Computed values

Task: estimate the r2SCAN with spin–orbit coupling result for hole-type charge carriers in Bi₂FInS₄ (space group C2/m, No. 12).
Answer: (S²σ/τ)_max at T = 300 K 23 ×10¹⁰ W/(m K² s), (S²σ/τ)_max at T = 600 K 48 ×10¹⁰ W/(m K² s) and (S²σ/τ)_max at T = 900 K 69 ×10¹⁰ W/(m K² s)

Task: estimate the HSE06 with spin–orbit coupling result for hole-type charge carriers in GeHg₂P₄Si (space group I-4, No. 82).
Answer: (S²σ/τ)_max at T = 300 K 12 ×10¹⁰ W/(m K² s), (S²σ/τ)_max at T = 600 K 40 ×10¹⁰ W/(m K² s) and (S²σ/τ)_max at T = 900 K 67 ×10¹⁰ W/(m K² s)

Task: estimate the HSE06 with spin–orbit coupling result for electrons in Ta4Ir5Sb5 (space group I-4).
Answer: (S²σ/τ)_max at T = 300 K 8.4 ×10¹⁰ W/(m K² s), (S²σ/τ)_max at T = 600 K 19 ×10¹⁰ W/(m K² s) and (S²σ/τ)_max at T = 900 K 26 ×10¹⁰ W/(m K² s)

Q: What does HSE06 with spin–orbit coupling give for negative charge carriers (e⁻) in SbSeI (antimony selenide iodide) (space group Pnma, No. 62)?
A: The (S²σ/τ)_max at T = 300 K is 11 ×10¹⁰ W/(m K² s), the (S²σ/τ)_max at T = 600 K is 21 ×10¹⁰ W/(m K² s) and the (S²σ/τ)_max at T = 900 K is 28 ×10¹⁰ W/(m K² s).

Q: What does r2SCAN with spin–orbit coupling give for negative charge carriers (e⁻) in sodalite-type strontium sulphoaluminate (space group I-43m, No. 217)?
A: The (S²σ/τ)_max at T = 300 K is 3.0 ×10¹⁰ W/(m K² s), the (S²σ/τ)_max at T = 600 K is 8.2 ×10¹⁰ W/(m K² s) and the (S²σ/τ)_max at T = 900 K is 15 ×10¹⁰ W/(m K² s).

Task: estimate the HSE06 with spin–orbit coupling result for hole-type charge carriers in CaGe₂MgO₆ (space group C2/c, No. 15).
Answer: (S²σ/τ)_max at T = 300 K 13 ×10¹⁰ W/(m K² s), (S²σ/τ)_max at T = 600 K 23 ×10¹⁰ W/(m K² s) and (S²σ/τ)_max at T = 900 K 24 ×10¹⁰ W/(m K² s)

Q: What does r2SCAN with spin–orbit coupling give for negative charge carriers (e⁻) in BiNbO₆Ti (space group P1, No. 1)?
A: The (S²σ/τ)_max at T = 300 K is 8.4 ×10¹⁰ W/(m K² s), the (S²σ/τ)_max at T = 600 K is 16 ×10¹⁰ W/(m K² s) and the (S²σ/τ)_max at T = 900 K is 18 ×10¹⁰ W/(m K² s).

Task: estimate the HSE06 with spin–orbit coupling result for hole-type charge carriers in wurtzite-stannite Cu₂HgS₄Si.
Answer: (S²σ/τ)_max at T = 300 K 9.9 ×10¹⁰ W/(m K² s), (S²σ/τ)_max at T = 600 K 30 ×10¹⁰ W/(m K² s) and (S²σ/τ)_max at T = 900 K 49 ×10¹⁰ W/(m K² s)

Q: What does HSE06 with spin–orbit coupling give for hole-type charge carriers in AuNaO₈S₂ (space group P2₁/c, No. 14) (remark: The holes are so heavy that they may hop rather than move in bands, which the calculation assumes)?
A: The (S²σ/τ)_max at T = 300 K is 8.6 ×10¹⁰ W/(m K² s), the (S²σ/τ)_max at T = 600 K is 9.4 ×10¹⁰ W/(m K² s) and the (S²σ/τ)_max at T = 900 K is 10 ×10¹⁰ W/(m K² s).

Task: estimate the r2SCAN with spin–orbit coupling result for negative charge carriers (e⁻) in CdCu₂SeSnTe₃ (space group Cm, No. 8) (remark: The undoped crystal's own electrons and holes change the coefficient by 10 μV/K or more up to 10¹⁹ per cm³ at 300 K, up to 10¹⁹ at 600 K and up to 10²⁰ at 900 K, and the second set's often at heavier doping and lower temperature too. Those values hang on the gap, and on giving electrons and holes the same relaxation time. r2SCAN usually makes a gap too narrow. HSE06 gives these bands a gap of 0.51 eV).
Answer: (S²σ/τ)_max at T = 300 K 2.6 ×10¹⁰ W/(m K² s), (S²σ/τ)_max at T = 600 K 8.9 ×10¹⁰ W/(m K² s) and (S²σ/τ)_max at T = 900 K 16 ×10¹⁰ W/(m K² s)

Q: What does r2SCAN with spin–orbit coupling give for negative charge carriers (e⁻) in CaSn₂SrTe₄ (space group P2/m, No. 10)?
A: The (S²σ/τ)_max at T = 300 K is 8.6 ×10¹⁰ W/(m K² s), the (S²σ/τ)_max at T = 600 K is 30 ×10¹⁰ W/(m K² s) and the (S²σ/τ)_max at T = 900 K is 57 ×10¹⁰ W/(m K² s).

Q: What does r2SCAN with spin–orbit coupling give for hole-type charge carriers in As₄HfNi₄Ti₂ (space group Pm, No. 6) (remark: The undoped crystal's own electrons and holes change the coefficient by 10 μV/K or more up to 10²⁰ per cm³ at 300 K, up to 10²¹ at 600 K and up to 10²¹ at 900 K, and the second set's often at heavier doping and lower temperature too. Those values, of which some even have their sign reversed, hang on the overlap, and on giving electrons and holes the same relaxation time. r2SCAN can close a real gap. HSE06 gives these bands no gap)?
A: The (S²σ/τ)_max at T = 300 K is 1.8 ×10¹⁰ W/(m K² s), the (S²σ/τ)_max at T = 600 K is 1.7 ×10¹⁰ W/(m K² s) and the (S²σ/τ)_max at T = 900 K is 0.84 ×10¹⁰ W/(m K² s).

Task: estimate the r2SCAN with spin–orbit coupling result for hole-type charge carriers in O₆RbScSe₂ (space group P6₃mc, No. 186).
Answer: (S²σ/τ)_max at T = 600 K 15 ×10¹⁰ W/(m K² s) and (S²σ/τ)_max at T = 900 K 17 ×10¹⁰ W/(m K² s)

Q: What does r2SCAN with spin–orbit coupling give for hole-type charge carriers in S₃Sb₄Se₃ (space group Pmc2₁, No. 26) (remark: The undoped crystal's own electrons and holes change the coefficient by 10 μV/K or more up to 10¹⁸ per cm³ at 900 K, and the second set's often at heavier doping and lower temperature too. Those values hang on the gap, and on giving electrons and holes the same relaxation time. r2SCAN usually makes a gap too narrow. HSE06 gives these bands a gap of 1.40 eV)?
A: The (S²σ/τ)_max at T = 300 K is 10 ×10¹⁰ W/(m K² s), the (S²σ/τ)_max at T = 600 K is 19 ×10¹⁰ W/(m K² s) and the (S²σ/τ)_max at T = 900 K is 29 ×10¹⁰ W/(m K² s).

Task: estimate the r2SCAN with spin–orbit coupling result for negative charge carriers (e⁻) in Ba₃In₂O₅Te (space group P4/mmm, No. 123) (remark: The undoped crystal's own electrons and holes change the coefficient by 10 μV/K or more up to 10¹⁹ per cm³ at 300 K, up to 10¹⁹ at 600 K and up to 10¹⁹ at 900 K, and the second set's often at heavier doping and lower temperature too. Those values hang on the gap, and on giving electrons and holes the same relaxation time. r2SCAN usually makes a gap too narrow. HSE06 gives these bands a gap of 0.42 eV).
Answer: maximum S²σ/τ at 300 K for abs(S) ≥ 100 μV/K 1.6 ×10¹⁰ W/(m K² s), maximum S²σ/τ at 600 K for abs(S) ≥ 100 μV/K 4.3 ×10¹⁰ W/(m K² s) and maximum S²σ/τ at 900 K for abs(S) ≥ 100 μV/K 7.4 ×10¹⁰ W/(m K² s)

Task: estimate the HSE06 with spin–orbit coupling result for holes in Ti4SnO10 (space group P-1).
Answer: (S²σ/τ)_max at T = 300 K 5.1 ×10¹⁰ W/(m K² s), (S²σ/τ)_max at T = 600 K 14 ×10¹⁰ W/(m K² s) and (S²σ/τ)_max at T = 900 K 23 ×10¹⁰ W/(m K² s)

Q: What does r2SCAN with spin–orbit coupling give for holes in CsAu3Se2 (space group P-3m1)?
A: The (S²σ/τ)_max at T = 300 K is 6.4 ×10¹⁰ W/(m K² s), the (S²σ/τ)_max at T = 600 K is 19 ×10¹⁰ W/(m K² s) and the (S²σ/τ)_max at T = 900 K is 32 ×10¹⁰ W/(m K² s).

Task: estimate the r2SCAN with spin–orbit coupling result for hole-type charge carriers in wurtzite beryllium selenide.
Answer: (S²σ/τ)_max at T = 300 K 5.2 ×10¹⁰ W/(m K² s), (S²σ/τ)_max at T = 600 K 17 ×10¹⁰ W/(m K² s) and (S²σ/τ)_max at T = 900 K 33 ×10¹⁰ W/(m K² s)

Q: What does r2SCAN with spin–orbit coupling give for negative charge carriers (e⁻) in Mg₄SeTe₃ (space group P-4m2, No. 115)?
A: The maximum S²σ/τ at 600 K for abs(S) ≥ 100 μV/K is 5.7 ×10¹⁰ W/(m K² s) and the maximum S²σ/τ at 900 K for abs(S) ≥ 100 μV/K is 17 ×10¹⁰ W/(m K² s).

Task: estimate the r2SCAN with spin–orbit coupling result for holes in AsSeI (space group P21/c).
Answer: (S²σ/τ)_max at T = 300 K 11 ×10¹⁰ W/(m K² s), (S²σ/τ)_max at T = 600 K 18 ×10¹⁰ W/(m K² s) and (S²σ/τ)_max at T = 900 K 25 ×10¹⁰ W/(m K² s)

Q: What does r2SCAN with spin–orbit coupling give for hole-type charge carriers in melilite-type Ca₂Ge₂O₇Zn?
A: The (S²σ/τ)_max at T = 300 K is 15 ×10¹⁰ W/(m K² s), the (S²σ/τ)_max at T = 600 K is 16 ×10¹⁰ W/(m K² s) and the (S²σ/τ)_max at T = 900 K is 16 ×10¹⁰ W/(m K² s).

Task: estimate the r2SCAN with spin–orbit coupling result for hole-type charge carriers in InMgS₄Y (space group Imma, No. 74) (remark: The undoped crystal's own electrons and holes change the coefficient by 10 μV/K or more up to 10¹⁸ per cm³ at 900 K, and the second set's often at heavier doping and lower temperature too. Those values hang on the gap, and on giving electrons and holes the same relaxation time. r2SCAN usually makes a gap too narrow. HSE06 gives these bands a gap of 1.69 eV).
Answer: maximum S²σ/τ at 300 K for abs(S) ≥ 100 μV/K 13 ×10¹⁰ W/(m K² s)

Q: What does r2SCAN with spin–orbit coupling give for hole-type charge carriers in Bi₃FO₄ (space group R-3m, No. 166)?
A: The (S²σ/τ)_max at T = 300 K is 23 ×10¹⁰ W/(m K² s), the (S²σ/τ)_max at T = 600 K is 37 ×10¹⁰ W/(m K² s) and the (S²σ/τ)_max at T = 900 K is 40 ×10¹⁰ W/(m K² s).

Task: estimate the HSE06 with spin–orbit coupling result for hole-type charge carriers in elpasolite BiF₆NaRb₂ (remark: The holes are so heavy that they may hop rather than move in bands, which the calculation assumes).
Answer: (S²σ/τ)_max at T = 300 K 19 ×10¹⁰ W/(m K² s), (S²σ/τ)_max at T = 600 K 22 ×10¹⁰ W/(m K² s) and (S²σ/τ)_max at T = 900 K 21 ×10¹⁰ W/(m K² s)

Task: estimate the HSE06 with spin–orbit coupling result for hole-type charge carriers in CaP₂Zn₂ (space group P-3m1, No. 164).
Answer: maximum S²σ/τ at 300 K for abs(S) ≥ 100 μV/K 7.4 ×10¹⁰ W/(m K² s)

Q: What does HSE06 with spin–orbit coupling give for hole-type charge carriers in Bi₄STe₅ (space group Cm, No. 8)?
A: The (S²σ/τ)_max at T = 300 K is 13 ×10¹⁰ W/(m K² s), the (S²σ/τ)_max at T = 600 K is 24 ×10¹⁰ W/(m K² s) and the (S²σ/τ)_max at T = 900 K is 33 ×10¹⁰ W/(m K² s).

Q: What does HSE06 with spin–orbit coupling give for negative charge carriers (e⁻) in β-AlGaO₃?
A: The (S²σ/τ)_max at T = 300 K is 2.4 ×10¹⁰ W/(m K² s), the (S²σ/τ)_max at T = 600 K is 6.8 ×10¹⁰ W/(m K² s) and the (S²σ/τ)_max at T = 900 K is 12 ×10¹⁰ W/(m K² s).

Q: What does r2SCAN with spin–orbit coupling give for hole-type charge carriers in Li₄NbO₁₂Ta₃ (space group R3, No. 146)?
A: The (S²σ/τ)_max at T = 300 K is 19 ×10¹⁰ W/(m K² s), the (S²σ/τ)_max at T = 600 K is 28 ×10¹⁰ W/(m K² s) and the (S²σ/τ)_max at T = 900 K is 31 ×10¹⁰ W/(m K² s).

Task: estimate the r2SCAN with spin–orbit coupling result for holes in AgIn2SbTe2 (space group I-4m2) (remark: The undoped crystal's own electrons and holes change the coefficient by 10 μV/K or more up to 10¹⁹ per cm³ at 300 K, up to 10¹⁹ at 600 K and up to 10²⁰ at 900 K, and the second set's often at heavier doping and lower temperature too. Those values, of which some even have their sign reversed, hang on the gap, and on giving electrons and holes the same relaxation time. r2SCAN usually makes a gap too narrow. HSE06 gives these bands a gap of 0.28 eV).
Answer: maximum S²σ/τ at 600 K for abs(S) ≥ 100 μV/K 15 ×10¹⁰ W/(m K² s)

Task: estimate the r2SCAN with spin–orbit coupling result for holes in MgZnTeSe (space group R3m).
Answer: (S²σ/τ)_max at T = 300 K 5.4 ×10¹⁰ W/(m K² s), (S²σ/τ)_max at T = 600 K 12 ×10¹⁰ W/(m K² s) and (S²σ/τ)_max at T = 900 K 18 ×10¹⁰ W/(m K² s)

Task: estimate the r2SCAN with spin–orbit coupling result for negative charge carriers (e⁻) in Ag₂IF·H₂O (space group P2₁, No. 4).
Answer: (S²σ/τ)_max at T = 300 K 2.3 ×10¹⁰ W/(m K² s), (S²σ/τ)_max at T = 600 K 6.3 ×10¹⁰ W/(m K² s) and (S²σ/τ)_max at T = 900 K 11 ×10¹⁰ W/(m K² s)

Q: What does HSE06 with spin–orbit coupling give for hole-type charge carriers in As₄CdIn₂Si (space group I-42m, No. 121)?
A: The maximum S²σ/τ at 300 K for abs(S) ≥ 100 μV/K is 8.1 ×10¹⁰ W/(m K² s) and the maximum S²σ/τ at 600 K for abs(S) ≥ 100 μV/K is 30 ×10¹⁰ W/(m K² s).